Simulation summary

NiHf<sub>2</sub>(332) surface (space group I4/mcm), spin-paired calculation; r²SCAN; workfunction: 3.98 eV
ordered Cs<sub>0.5</sub>Rb<sub>0.5</sub>VN<sub>2</sub> (space group F-43m), +1% axial strain in the [110] direction; AM05; V/N: 17.9 Å3/atom
V4W3Mo (space group Pmmm); r²SCAN; resistivity–mean free path product along the worst axis: 7.72 ×10⁻¹⁶ Ω m²
AuNiSr<sub>3</sub> (space group C2/m); PET-OMat-S (machine-learned potential); isotropic shear modulus μ (Hill approximation): 11.91 GPa; E<sub>VRH</sub>: 29.16 GPa; Poisson's ratio ν<sub>H</sub> in the Hill approximation: 0.224; longitudinal sound velocity v<sub>l</sub> (polycrystalline): 2.582 km/s; transverse wave speed c<sub>T</sub> in a polycrystalline solid: 1.540 km/s; Θ<sub>D</sub> (elastic): 156.2 K
Ca<sub>4</sub>SrP<sub>8</sub> (space group C2/m), germanium replacing phosphorus, on the 4i (0.45, 0, 0.34) site; r2SCAN with HSE06 band edges (remark: further charges may be stable); (1+/1-) CTL above the VBM: 0.15 eV; (1+/1-) CTL below the CBM: 1.72 eV
CuBSe<sub>2</sub> (space group C2/m), calculated at 300 K; r²SCAN; cubic anharmonic force as a percentage of the harmonic force at classical thermal displacements: 19; off-diagonal contribution to lattice thermal conductivity in percent: 7
InRbSe (space group Cmcm); LDA; wavenumber of the lowest-lying optical phonon at the Brillouin zone centre (negative if imaginary): 42.84 cm⁻¹
CrZrTaO6 (space group P42nm); r2SCAN+U; single-axis rms displacement u<sub>rms</sub> (Cr, 298 K): 0.056 Å; single-axis rms displacement u<sub>rms</sub> (Zr, 298 K): 0.070 Å; single-axis rms displacement u<sub>rms</sub> (Ta, 298 K): 0.061 Å; single-axis rms displacement u<sub>rms</sub> (O, 298 K): 0.073 Å
strontium metavanadate (SrV<sub>2</sub>O<sub>6</sub>) (space group C2/m), native oxygen interstitial, growth conditions most conducive to defect formation; r2SCAN with HSE06 band edges (remark: The perfect crystal gains by a distortion that a defect or a carrier set off in another calculation, so it is probably unstable at 0 K, and these numbers are for the undistorted form); defect formation energy at the valence band maximum (q = +4): -1.78 eV; defect formation energy at the valence band maximum (q = +3): -1.82 eV; defect formation energy at the valence band maximum (q = +1): 0.01 eV; defect formation energy at the valence band maximum (q = 0): 1.56 eV; defect formation energy at the valence band maximum (q = -1): 4.76 eV
Bi<sub>3</sub>Cs<sub>4</sub>O<sub>2</sub>F<sub>15</sub> (space group Pmm2); HSE06; calculated E<sub>gap</sub>: 3.93 eV
Nb<sub>2</sub>Sr<sub>6</sub>O<sub>11</sub> (space group P1); r²SCAN (remark: signs depend on the cell's orientation); piezoelectric modulus d<sub>11</sub>: -1.6 pC/N; piezoelectric modulus d<sub>12</sub>: 1.4 pC/N; piezoelectric modulus d<sub>13</sub>: 0.4 pC/N; piezoelectric modulus d<sub>14</sub>: 0.1 pC/N; piezoelectric modulus d<sub>15</sub>: -0.5 pC/N; piezoelectric modulus d<sub>16</sub>: -2.5 pC/N
Rb2TlInCl6 (space group P21/c); r2SCAN+rVV10; occupied In 5s band centre relative to the VBM: -6.55 eV; n(In 5p) per atom summed over filled states: 1.4; n(Cl 3p) per atom summed over filled states: 5.5; occupied Cl 3p band centre relative to the VBM: -1.79 eV